DFT results

PET-OMat-S (machine-learned potential) gives Ta4Co7Ni (C2/m) a cell volume (Z = 2) of 303.7 Å³. r2SCAN predicts that Sn2PbS3 (P-3m1) has a cell volume (Z = 1) of 151.5 Å³ and a volume per atom of 25.24 Å³. r²SCAN+rVV10 gives RuTaH (Pmma) a cell volume (Z = 2) of 66.18 Å³ and a volume per atom of 11.03 Å³. BEEF-vdW predicts that strontium bismuth niobium oxide (Cmc2_1) has a cell volume of 818.2 Å³, a number of atoms in the cell of 56 and a volume per atom of 14.61 Å³. r2SCAN gives potassium hexafluororhodate(IV) (P-3m1) a cell volume of 130.4 Å³ and a number of formula units Z of 1. r2SCAN predicts that Sr2NbSbO7 (Cm) has a cell volume (44 atoms) of 616.5 Å³ and a volume per atom of 14.01 Å³. r²SCAN+rVV10 gives In3RbS5 (P2/m) a cell volume of 662.3 Å³ and a number of formula units Z of 3. HSE06+D3(BJ) gives Sc5N4 (R-3m) a cell volume (hexagonal axes, Z = 3) of 333.8 Å³ and a volume per atom of 12.36 Å³. PBEsol gives Cd5S4Se (I-4) a cell volume of 506.9 Å³ and a number of atoms in the cell of 20. r2SCAN gives HfSc2Si (I-4) a cell volume (Z = 8) of 662.7 Å³ and a volume per atom of 20.71 Å³. r2SCAN predicts that IrRu2NbO8 (Imm2) has a cell volume (24 atoms) of 261.0 Å³. HSEsol predicts that TiRh2Zn (P4/mmm) has a cell volume of 54.17 Å³ and a number of atoms in the cell of 4. r2SCAN gives Zn2Ca2SrP4 (C2/m) a cell volume (Z = 2) of 382.8 Å³. r²SCAN+U gives ZnNi8Co3P8O32 (P1) a cell volume (52 atoms) of 564.7 Å³. vdW-DF-cx gives calcium diiodide (P-3m1) a cell volume (3 atoms) of 119.0 Å³ and a volume per atom of 39.66 Å³. rSCAN gives NaSrSb (P63/mmc) a cell volume of 191.8 Å³, a number of formula units Z of 2 and a volume per atom of 31.97 Å³.